Simulation summary

Task: estimate the r2SCAN result for TlCrSe2 (thallium chromium selenide) in P63/mmc.
Answer: D_calc 7.32 g/cm^3, E_coh 3.38 eV per atom and electronic density of states at the Fermi level N(EF) 0.078 per eV per atom

Q: What does r2SCAN+rVV10 give for Tl4GeTe3 in I4/mcm?
A: The D_calc is 8.69 g/cm^3, the signed distance to the hull of all other phases (positive above) is 75 meV atom⁻¹, the E_coh is 2.84 eV per atom and the electronic density of states at the Fermi level N(EF) is 0.01 per eV per atom.

Task: estimate the r2SCAN+rVV10 result for ThPo in P63/mmc.
Answer: D_calc 10.99 g/cm^3, signed distance to the hull of all other phases (positive above) 149 meV atom⁻¹, E_coh 5.18 eV per atom and electronic density of states at the Fermi level N(EF) 0.75 per eV per atom

Task: estimate the r2SCAN+U result for BiMnF8 (bismuth manganese fluoride) in C2/m.
Answer: D_calc 4.95 g/cm^3 and signed distance to the hull of all other phases (positive above) 77 meV atom⁻¹